Calculated properties

TiCo2Au (space group P4/mmm); r2SCAN meta-GGA; imaginary part of the interband dielectric function at 0.5 eV: 12; imaginary part of the interband dielectric function at 0.75 eV: 16; imaginary part of the interband dielectric function at 1 eV: 24; imaginary part of the interband dielectric function at 1.25 eV: 36; imaginary part of the interband dielectric function at 1.5 eV: 49; imaginary part of the interband dielectric function at 2 eV: 51
Cu2AgSn (space group Fm-3m); r2SCAN meta-GGA; imaginary part of the interband dielectric function at 0.5 eV: 47; imaginary part of the interband dielectric function at 0.75 eV: 19; imaginary part of the interband dielectric function at 1 eV: 6.6; imaginary part of the interband dielectric function at 1.25 eV: 3.5; imaginary part of the interband dielectric function at 1.5 eV: 9.6; imaginary part of the interband dielectric function at 2 eV: 23
ZnGa3Sn (space group P2_1/m); r2SCAN meta-GGA; imaginary part of the interband dielectric function at 0.5 eV: 156; imaginary part of the interband dielectric function at 0.75 eV: 111; imaginary part of the interband dielectric function at 1 eV: 92; imaginary part of the interband dielectric function at 1.25 eV: 67; imaginary part of the interband dielectric function at 1.5 eV: 54; imaginary part of the interband dielectric function at 2 eV: 28
CuNbS3 (space group Cmcm); r2SCAN meta-GGA; imaginary part of the interband dielectric function at 3 eV: 16; imaginary part of the interband dielectric function at 5 eV: 8.4
Pt2AuZn6 (space group C2/m); r2SCAN meta-GGA; imaginary part of the interband dielectric function at 0.5 eV: 75; imaginary part of the interband dielectric function at 0.75 eV: 58; imaginary part of the interband dielectric function at 1 eV: 39; imaginary part of the interband dielectric function at 1.25 eV: 29; imaginary part of the interband dielectric function at 1.5 eV: 21; imaginary part of the interband dielectric function at 2 eV: 16
MoNiIr2 (space group I4/mmm); r2SCAN meta-GGA; imaginary part of the interband dielectric function at 0.5 eV: 102; imaginary part of the interband dielectric function at 0.75 eV: 69; imaginary part of the interband dielectric function at 1 eV: 47; imaginary part of the interband dielectric function at 1.25 eV: 35; imaginary part of the interband dielectric function at 1.5 eV: 35; imaginary part of the interband dielectric function at 2 eV: 36
Mg8Zn2Ga3 (space group Cmmm); r2SCAN meta-GGA; imaginary part of the interband dielectric function at 3 eV: 11; imaginary part of the interband dielectric function at 5 eV: 2.0
ScAl7 (space group Fm-3m); r2SCAN meta-GGA; imaginary part of the interband dielectric function at 3 eV: 16; imaginary part of the interband dielectric function at 5 eV: 5.6
CaCuSi (space group I4_1md); r2SCAN meta-GGA; imaginary part of the interband dielectric function at 0.5 eV: 15; imaginary part of the interband dielectric function at 0.75 eV: 9.0; imaginary part of the interband dielectric function at 1 eV: 9.4; imaginary part of the interband dielectric function at 1.25 eV: 21; imaginary part of the interband dielectric function at 1.5 eV: 21; imaginary part of the interband dielectric function at 2 eV: 14
MgAu5Zn2 (space group Fmm2); r2SCAN meta-GGA; imaginary part of the interband dielectric function at 0.5 eV: 84; imaginary part of the interband dielectric function at 0.75 eV: 62; imaginary part of the interband dielectric function at 1 eV: 31; imaginary part of the interband dielectric function at 1.25 eV: 17; imaginary part of the interband dielectric function at 1.5 eV: 13; imaginary part of the interband dielectric function at 2 eV: 7.1
Ca2PdAs (space group P2_1/m); r2SCAN meta-GGA; imaginary part of the interband dielectric function at 3 eV: 9.0; imaginary part of the interband dielectric function at 5 eV: 5.0
LaMgAgAl (space group F-43m); r2SCAN meta-GGA; imaginary part of the interband dielectric function at 0.5 eV: 3.9; imaginary part of the interband dielectric function at 0.75 eV: 12; imaginary part of the interband dielectric function at 1 eV: 22; imaginary part of the interband dielectric function at 1.25 eV: 26; imaginary part of the interband dielectric function at 1.5 eV: 18; imaginary part of the interband dielectric function at 2 eV: 26